Within DFT-PBEsol, Co9 Cr1 V2 [P4/mmm] is found to have a unit-cell volume of 123.8 Å³ and a number of atoms in the cell of 12.
Be2Ta [P6/mmm] was studied in DFT-r2SCAN, where its cell volume (Z = 1) equals 34.08 Å³ and its volume per atom equals 11.36 Å³.
Within r²SCAN+rVV10, Cd1 Cl2 Cu1 H1 O1 [P3̄m1] is found to have a cell volume V of 199.6 Å³ and a number of atoms in the cell of 12.
alpha-disodium carbonate was studied in PET-OMAD-S+D3(BJ) (machine-learned potential), where its unit cell volume equals 142.3 Å³ and its number of formula units Z equals 2.
Within r²SCAN+U, Sn7GeW8O33 [P1] is found to have a conventional cell volume of 668.4 Å³ and a number of formula units Z of 1.
B5 Ga3 N6 P2 [P3m1] was studied in r²SCAN+rVV10, where its cell volume V (Z = 1) equals 213.7 Å³ and its volume per atom equals 13.36 Å³.
Within DFT-PBEsol, AuSn2Bi2 [C222] is found to have a unit cell volume (Z = 4) of 542.7 Å³.
Within SCAN, TiTaO2 [R-3m] is found to have a unit cell volume (hexagonal axes) of 419.4 Å³, a number of formula units Z of 9 and a volume per atom of 11.65 Å³.
Within DFT-PBEsol, ScZnAlO4 [Cm] is found to have a unit-cell volume of 158.0 Å³ and a number of atoms in the cell of 14.
ordered Fe₂Sb₀.₅As₀.₅ [Imma] was studied in SevenNet-l3i5 (machine-learned potential) (remark: doubtful: it relaxed to a cell whose proportions differ from the given one's by over 8%), where its conventional cell volume equals 350.2 Å³ and its number of atoms in the cell equals 24.
Within r²SCAN+U, Fe3 Ni2 O8 Rh1 [C2/m] is found to have a unit-cell volume of 294.0 Å³ and a number of formula units Z of 2.
Mg2PN3 [Cmc21] was studied in BLYP, where its volume of the unit cell (24 atoms) equals 269.6 Å³.
Within DFT-r2SCAN, LiNpSe2 [R-3m] is found to have a volume of the unit cell (hexagonal axes, 12 atoms) of 296.9 Å³ and a volume per atom of 24.74 Å³.
copper monoxide (CuO) [Cmce] was studied in rev-vdW-DF2, where its volume of the unit cell equals 164.3 Å³ and its number of atoms in the cell equals 16.
Al16 Co3 Sc4 [P4/mmm] was studied in DFT-r2SCAN, where its unit-cell volume (23 atoms) equals 362.0 Å³.
Within DFT-r2SCAN, Ga1 Nb1 Zr1 [P4/nmm] is found to have a unit-cell volume (Z = 2) of 113.5 Å³.
Within DFT-HSE06, Mg2 N2 Zn1 [I4/mmm] is found to have a unit cell volume of 159.6 Å³ and a number of atoms in the cell of 10.
Within DFT-r2SCAN, Li2Be2PAs [P-6m2] is found to have a unit cell volume of 88.71 Å³ and a number of formula units Z of 1.
Within vdW-DF-cx, YCu2 [Imma] is found to have a cell volume (12 atoms) of 207.8 Å³.
Bi1 Cs1 Rb2 [Fm3̄m] was studied in r²SCAN+rVV10, where its unit-cell volume (16 atoms) equals 717.1 Å³.
Zr2TiCu [P4/mmm] was studied in PET-MAD-S 1.6 (machine-learned potential) (remark: doubtful: it relaxed to a cell whose proportions differ from the given one's by over 8%), where its volume of the conventional unit cell (4 atoms) equals 75.46 Å³.
Within PET-MAD-S 1.6 (machine-learned potential), Ag1 Au1 Mg3 Rh1 Y3 [P6̄] is found to have a unit cell volume of 202.5 Å³, a number of atoms in the cell of 9 and a volume per atom of 22.51 Å³.
Within DFT-PBEsol, As1 C1 Cs1 Lu1 Sc1 [P4₂mc] is found to have a cell volume V of 302.6 Å³ and a number of formula units Z of 2.
La1 N6 Nd5 [C2/m] was studied in DFT-r2SCAN, where its unit cell volume (24 atoms) equals 417.1 Å³.